Computed values

We ran DFT (PBEsol) on Mo₂O₃ [R3̄c] and found that its unit cell volume (hexagonal axes) is 309.9 Å³ and its number of atoms in the cell is 30.
When Ca3N2 [P-3m1] is calculated with AM05, the unit cell volume (5 atoms) is 85.29 Å³ and the volume per atom is 17.06 Å³.
When BaSrPt₂Sn₆ [Amm2] is calculated with SevenNet-l3i5 (machine-learned potential), the unit cell volume is 550.4 Å³ and the number of formula units Z is 2.
We ran hybrid DFT (HSE06) on CoAsS [P2₁3] and found that its unit cell volume (12 atoms) is 169.6 Å³.
We ran PET-OMAD-S (machine-learned potential) on HfSi3C2Ge2 [P3m1] and found that its unit cell volume is 117.9 Å³, its number of formula units Z is 1 and its volume per atom is 14.74 Å³.
When YbCdPb [P6̄2m] is calculated with DFT (r2SCAN), the unit cell volume (Z = 3) is 243.6 Å³.
We ran DFT (PBE) on NiCoPd [I4mm] and found that its unit cell volume (Z = 2) is 75.04 Å³.
When Au₂CdGeTe₄ [Fmm2] is calculated with DFT (PBEsol), the unit cell volume (32 atoms) is 989.5 Å³.
When Bi2S2Te [Cm] is calculated with r2SCAN+D3(BJ), the unit cell volume (Z = 2) is 287.1 Å³.
We ran r2SCAN+rVV10 on Ta₄WMo [P4/mmm] and found that its unit cell volume is 102.2 Å³, its number of atoms in the cell is 6 and its volume per atom is 17.03 Å³.
When ScNiRhIn [F4̄3m] is calculated with DFT (r2SCAN), the unit cell volume (Z = 4) is 253.8 Å³.
When La2PdGe [Amm2] is calculated with r2SCAN+SOC, the unit cell volume is 214.2 Å³ and the number of atoms in the cell is 8.
When Pb2HfTiO6 [R3m] is calculated with SevenNet-0 (machine-learned potential), the unit cell volume (hexagonal axes) is 409.9 Å³ and the number of atoms in the cell is 30.
When PrNiGe [Pnma] is calculated with DFT (r2SCAN), the unit cell volume is 232.7 Å³, the number of atoms in the cell is 12 and the volume per atom is 19.39 Å³.
We ran DFT (r2SCAN) on HfTiCSe [P6₃mc] and found that its unit cell volume (Z = 2) is 117.4 Å³ and its volume per atom is 14.68 Å³.
We ran hybrid DFT (HSE06) on Mo₂Si [P3̄m1] and found that its unit cell volume (3 atoms) is 43.11 Å³.